DFT results

formula  symmetry  functional  remark  result
chalcopyrite-ordered GaInAs2  -  r2SCAN with spin–orbit coupling  The undoped crystal's own electrons and holes change the coefficient by 10 μV/K or more up to 10¹⁸ per cm³ at 600 K and up to 10¹⁹ at 900 K, and the second set's often at heavier doping and lower temperature too. Those values, of which some even have their sign reversed, hang on the gap, and on giving electrons and holes the same relaxation time. r2SCAN usually makes a gap too narrow. HSE06 gives these bands a gap of 0.80 eV  undoped Seebeck coefficient α at room temperature (scattering rate ∝ DOS) -689 μV/K; undoped Seebeck coefficient α at 600 K (scattering rate ∝ DOS) -320 μV/K; undoped Seebeck coefficient α at 900 K (scattering rate ∝ DOS) -201 μV/K
Ag3AsS4  Pmn21  HSE06 with spin–orbit coupling  -  undoped Seebeck coefficient α at 900 K (scattering rate ∝ DOS) -857 μV/K
ZnCdSe2  P-4m2  r2SCAN with spin–orbit coupling  -  undoped Seebeck coefficient α at 900 K (scattering rate ∝ DOS) -691 μV/K
SrAg2SiSe2S2  C2  r2SCAN with spin–orbit coupling  The undoped crystal's own electrons and holes change the coefficient by 10 μV/K or more up to 10¹⁸ per cm³ at 900 K, and the second set's often at heavier doping and lower temperature too. Those values hang on the gap, and on giving electrons and holes the same relaxation time. r2SCAN usually makes a gap too narrow. HSE06 gives these bands a gap of 1.35 eV  undoped Seebeck coefficient α at 600 K (scattering rate ∝ DOS) -402 μV/K; undoped Seebeck coefficient α at 900 K (scattering rate ∝ DOS) -267 μV/K
Rh3TmC  Pm-3m  r2SCAN with spin–orbit coupling  The undoped crystal's own electrons and holes change the coefficient by 10 μV/K or more up to 10²⁰ per cm³ at 300 K, up to 10²¹ at 600 K and up to 10²¹ at 900 K, and the second set's often at heavier doping and lower temperature too. Those values, of which some even have their sign reversed, hang on the overlap, and on giving electrons and holes the same relaxation time. r2SCAN can close a real gap. In the DFT code and without spin-orbit coupling, HSE06 gives these bands no gap  undoped Seebeck coefficient α at room temperature (scattering rate ∝ DOS) 20 μV/K; undoped Seebeck coefficient α at 600 K (scattering rate ∝ DOS) 36 μV/K; undoped Seebeck coefficient α at 900 K (scattering rate ∝ DOS) 25 μV/K
PrKTe2  R-3m  DFT-HSE06  -  undoped Seebeck coefficient α at 900 K (scattering rate ∝ DOS) -112 μV/K
Cr2MoSi6  C222  r2SCAN with spin–orbit coupling  The undoped crystal's own electrons and holes change the coefficient by 10 μV/K or more up to 10¹⁹ per cm³ at 600 K and up to 10²⁰ at 900 K, and the second set's often at heavier doping and lower temperature too. Those values hang on the gap, and on giving electrons and holes the same relaxation time. HSE06 gives these bands a gap of 1.10 eV  undoped Seebeck coefficient α at room temperature (scattering rate ∝ DOS) 50 μV/K; undoped Seebeck coefficient α at 600 K (scattering rate ∝ DOS) 69 μV/K; undoped Seebeck coefficient α at 900 K (scattering rate ∝ DOS) 83 μV/K
Y2Se2S  Cmcm  r2SCAN with spin–orbit coupling  The undoped crystal's own electrons and holes change the coefficient by 10 μV/K or more up to 10¹⁸ per cm³ at 900 K, and the second set's often at heavier doping and lower temperature too. Those values hang on the gap, and on giving electrons and holes the same relaxation time. r2SCAN usually makes a gap too narrow. HSE06 gives these bands a gap of 1.27 eV  undoped Seebeck coefficient α at 600 K (scattering rate ∝ DOS) -130 μV/K; undoped Seebeck coefficient α at 900 K (scattering rate ∝ DOS) -143 μV/K
Al5W  P6_322  r2SCAN with spin–orbit coupling  The undoped crystal's own electrons and holes change the coefficient by 10 μV/K or more up to 10²¹ per cm³ at 300 K, up to 10²¹ at 600 K and up to 10²¹ at 900 K, and the second set's often at heavier doping and lower temperature too. Those values, of which some even have their sign reversed, hang on the overlap, and on giving electrons and holes the same relaxation time. HSE06 gives these bands no gap  undoped Seebeck coefficient α at room temperature (scattering rate ∝ DOS) 7 μV/K; undoped Seebeck coefficient α at 600 K (scattering rate ∝ DOS) 12 μV/K; undoped Seebeck coefficient α at 900 K (scattering rate ∝ DOS) 16 μV/K
ScSe2  C2/m  r2SCAN with spin–orbit coupling  The undoped crystal's own electrons and holes change the coefficient by 10 μV/K or more up to 10¹⁹ per cm³ at 600 K and up to 10¹⁹ at 900 K, and the second set's often at heavier doping and lower temperature too. Those values hang on the gap, and on giving electrons and holes the same relaxation time. r2SCAN usually makes a gap too narrow. HSE06 gives these bands a gap of 0.87 eV  undoped Seebeck coefficient α at room temperature (scattering rate ∝ DOS) 229 μV/K; undoped Seebeck coefficient α at 600 K (scattering rate ∝ DOS) 117 μV/K; undoped Seebeck coefficient α at 900 K (scattering rate ∝ DOS) 50 μV/K
InGeSe  R-3m  HSE06 with spin–orbit coupling  -  undoped Seebeck coefficient α at 600 K (scattering rate ∝ DOS) -594 μV/K; undoped Seebeck coefficient α at 900 K (scattering rate ∝ DOS) -401 μV/K
Li2IrGa  F-43m  HSE06 with spin–orbit coupling  -  undoped Seebeck coefficient α at room temperature (scattering rate ∝ DOS) -3 μV/K; undoped Seebeck coefficient α at 600 K (scattering rate ∝ DOS) -8 μV/K; undoped Seebeck coefficient α at 900 K (scattering rate ∝ DOS) -11 μV/K
ZrCs2Se3  Cmcm  r2SCAN with spin–orbit coupling  -  undoped Seebeck coefficient α at 900 K (scattering rate ∝ DOS) -148 μV/K
AgTaS3  Cmcm  HSE06 with spin–orbit coupling  -  undoped Seebeck coefficient α at room temperature (scattering rate ∝ DOS) -43 μV/K; undoped Seebeck coefficient α at 600 K (scattering rate ∝ DOS) 6 μV/K; undoped Seebeck coefficient α at 900 K (scattering rate ∝ DOS) 28 μV/K
SiAsS  P-1  HSE06 with spin–orbit coupling  -  undoped Seebeck coefficient α at 900 K (scattering rate ∝ DOS) -294 μV/K
zirconium pentatelluride  Cm  r2SCAN with spin–orbit coupling  The undoped crystal's own electrons and holes change the coefficient by 10 μV/K or more up to 10¹⁸ per cm³ at 300 K, up to 10¹⁹ at 600 K and up to 10²⁰ at 900 K, and the second set's often at heavier doping and lower temperature too. Those values hang on the gap, and on giving electrons and holes the same relaxation time. r2SCAN usually makes a gap too narrow. HSE06 gives these bands a gap of 0.29 eV  undoped Seebeck coefficient α at 900 K (scattering rate ∝ DOS) 51 μV/K